DFT results

1. AmCl3 (P63/m): r²SCAN second-order elastic constant C<sub>11</sub> 54.8 GPa, second-order elastic constant C<sub>12</sub> 21.1 GPa, second-order elastic constant C<sub>13</sub> 34.2 GPa, second-order elastic constant C<sub>33</sub> 73.2 GPa, second-order elastic constant C<sub>44</sub> 29.4 GPa
2. Y<sub>4</sub>SiTe<sub>2</sub>Se (P2/m): r²SCAN+rVV10 second-order elastic constant C<sub>46</sub> 21.5 GPa
3. Ca<sub>2</sub>MnGeO<sub>6</sub> (P2<sub>1</sub>/c): r²SCAN+U second-order elastic constant C<sub>44</sub> 137 GPa, second-order elastic constant C<sub>55</sub> 124 GPa, second-order elastic constant C<sub>66</sub> 99.9 GPa, second-order elastic constant C<sub>15</sub> -3.8 GPa, second-order elastic constant C<sub>25</sub> -4.0 GPa, second-order elastic constant C<sub>35</sub> 7.9 GPa
4. Y<sub>4</sub>AsPS<sub>2</sub> (P2/m): r²SCAN second-order elastic constant C<sub>46</sub> 21.9 GPa
5. CaRhPdGa2 (I-4m2): r²SCAN second-order elastic constant C<sub>11</sub> 139 GPa, second-order elastic constant C<sub>12</sub> 78.5 GPa, second-order elastic constant C<sub>13</sub> 72.7 GPa, second-order elastic constant C<sub>33</sub> 140 GPa, second-order elastic constant C<sub>44</sub> 41.7 GPa, second-order elastic constant C<sub>66</sub> 64.6 GPa
6. Y<sub>2</sub>MgPtO<sub>6</sub> (R3): r²SCAN second-order elastic constant C<sub>15</sub> 11.8 GPa
7. Ir<sub>7</sub>Cu (Fm-3m): r²SCAN second-order elastic constant C<sub>11</sub> 517 GPa, second-order elastic constant C<sub>12</sub> 260 GPa, second-order elastic constant C<sub>44</sub> 218 GPa
8. Ba(O2)F (Cm): r²SCAN second-order elastic constant C<sub>46</sub> -1.0 GPa
9. Cu<sub>2</sub>AuF<sub>6</sub> (P-1): r²SCAN second-order elastic constant C<sub>24</sub> -2.7 GPa, second-order elastic constant C<sub>25</sub> 0.9 GPa, second-order elastic constant C<sub>26</sub> 6.9 GPa, second-order elastic constant C<sub>34</sub> -1.4 GPa, second-order elastic constant C<sub>35</sub> -4.5 GPa, second-order elastic constant C<sub>36</sub> 6.7 GPa
10. C8H9NO5S (P-1): r²SCAN+rVV10 second-order elastic constant C<sub>24</sub> -4.9 GPa, second-order elastic constant C<sub>25</sub> 1.2 GPa, second-order elastic constant C<sub>26</sub> -2.4 GPa, second-order elastic constant C<sub>34</sub> -1.5 GPa, second-order elastic constant C<sub>35</sub> -5.7 GPa, second-order elastic constant C<sub>36</sub> 0.4 GPa
11. CaYV<sub>2</sub>O<sub>6</sub> (Pc): r²SCAN+U second-order elastic constant C<sub>46</sub> 0.5 GPa
12. La<sub>2</sub>CuInSe<sub>5</sub> (Pnma): r²SCAN second-order elastic constant C<sub>44</sub> 30.7 GPa, second-order elastic constant C<sub>55</sub> 25.1 GPa, second-order elastic constant C<sub>66</sub> 34.3 GPa
13. Hf<sub>4</sub>C<sub>2</sub>O (C2/m): r²SCAN second-order elastic constant C<sub>46</sub> -30.0 GPa
14. Hf<sub>2</sub>Se<sub>3</sub> (Cc): r²SCAN second-order elastic constant C<sub>46</sub> 0.4 GPa
15. Ba<sub>3</sub>SrSb<sub>2</sub>O<sub>9</sub> (P-1): r²SCAN second-order elastic constant C<sub>44</sub> 19.3 GPa, second-order elastic constant C<sub>55</sub> 31.3 GPa, second-order elastic constant C<sub>66</sub> 42.7 GPa, second-order elastic constant C<sub>14</sub> -6.1 GPa, second-order elastic constant C<sub>15</sub> 4.2 GPa, second-order elastic constant C<sub>16</sub> -2.2 GPa
16. AgCuHgSnTe4 (I-4): r²SCAN+rVV10 second-order elastic constant C<sub>16</sub> -0.5 GPa